Compound & Space group & Functional & Result \\
\hline
tantalum oxytrifluoride & Cmcm, orthorhombic & GGA-PBE & volume of the unit cell 312.6 Å³; number of atoms in the cell 20 \\
In₄AuSb₅ & I4̄, tetragonal & BEEF-vdW & conventional cell volume (20 atoms) 723.6 Å³; volume per atom 36.18 Å³ \\